We ran r²SCAN on TaO₂ [I4₁/amd] and found that its hull distance is 113 meV/atom, its cohesive energy of the solid is 7.32 eV per atom, its DOS at EF is 0.21 per eV per atom, its unrenormalised electronic heat capacity coefficient is 1.50 mJ/(mol K²), its volumetric mass density is 10.04 g cm⁻³ and its formation energy E_f calculated with spin–orbit coupling (SOC) is -2.773 eV per atom. When TaO2 (phase not stated) is measured, the density is 10 g/cm³ (tetragonal).